## Y3GaO6 (No. 36)
r2SCAN, harmonic, at constant volume results
harmonic phonon specific heat Cph at 298 K using the r2SCAN functional: 196 J/(mol K)